DFT results

## TiFe2Al5 (I4/mmm)
DFT-r2SCAN results
CIELAB lightness L*: 79
a* (CIELAB colour): 1
yellowness (b*): 2
metric chroma C*ab: 3

## Sc2NiRhIn4 (Amm2)
DFT-r2SCAN results
CIELAB lightness L*: 76
a* (CIELAB colour): 0.00
yellowness (b*): 0.00
metric chroma C*ab: 1

## Ca2YS3 (Immm)
DFT-r2SCAN results
CIELAB lightness L*: 24
a* (CIELAB colour): 14
yellowness (b*): -19
metric chroma C*ab: 23

## SrSnGe (P63/mmc)
DFT-r2SCAN results
CIELAB lightness L*: 74
a* (CIELAB colour): 2
yellowness (b*): -3
metric chroma C*ab: 4

## NbVMo4 (P4/mmm)
DFT-r2SCAN results
CIELAB lightness L*: 81
a* (CIELAB colour): -3
yellowness (b*): 1
metric chroma C*ab: 3

## Li4Ba3Bi4 (Immm)
r²SCAN+rVV10 results
CIELAB lightness L*: 69
a* (CIELAB colour): -2
yellowness (b*): -6
metric chroma C*ab: 6

## CaNi2RhB (P4/mmm)
DFT-r2SCAN results
CIELAB lightness L*: 81
a* (CIELAB colour): 2
yellowness (b*): 7
metric chroma C*ab: 7

## Ca2Ag5Al5 (Pmmm)
DFT-r2SCAN results
CIELAB lightness L*: 80
a* (CIELAB colour): -1
yellowness (b*): -1
metric chroma C*ab: 2